alpha-cristobalite SiO2 in #92; DFT (r2SCAN); unit cell volume (Z = 4): 171.8 Å³
SnGeO4 in #141; rigid-ion Morse (force field); unit cell volume: 280.6 Å³; number of formula units Z: 4
platinum sulfide (Pt3S2) in #58; DFT-PBEsol; unit cell volume (10 atoms): 164.4 Å³
Y2OS2 in #14; DFT (r2SCAN); unit cell volume: 386.6 Å³; number of atoms in the cell: 20
titanium germanide (Ti3Ge) in #63; PET-OMat-S (machine-learned potential); unit cell volume: 257.5 Å³; number of formula units Z: 4
Al8B4C3 in R-3c; DFT (r2SCAN); unit cell volume (hexagonal axes, Z = 6): 1023 Å³
indium aluminum antimonide (InAlSb2) in #5; DFT-PBE; unit cell volume: 265.2 Å³; number of atoms in the cell: 8; volume per atom: 33.16 Å³
vanadium molybdenum nitride (VMoN2) in #164; DFT (r2SCAN); unit cell volume (4 atoms): 37.26 Å³; volume per atom: 9.315 Å³
Pr2ZnSb4 in P-4m2; DFT (r2SCAN); unit cell volume (Z = 1): 197.5 Å³
hafnium oxide (Hf12O23) in #1; DFT (r2SCAN); unit cell volume (35 atoms): 413.4 Å³
ZnP2O6 in #15; PET-OMat-S (machine-learned potential); unit cell volume: 430.7 Å³; number of atoms in the cell: 36
NiAlO4 in Pmmm; BEEF-vdW; unit cell volume: 112.5 Å³; number of formula units Z: 2
Ge3N4 in #14; DFT (r2SCAN); unit cell volume (28 atoms): 289.0 Å³
beta-Si3N4; PET-OMat-S (machine-learned potential); unit cell volume: 148.6 Å³; number of formula units Z: 2
tungsten germanide (W6Ge) in #129; DFT (r2SCAN); unit cell volume: 439.6 Å³; number of atoms in the cell: 28
Ba-Sr-Ni compound Ba6Sr2Ni in #225; DFT (r2SCAN); unit cell volume: 2063 Å³; number of formula units Z: 4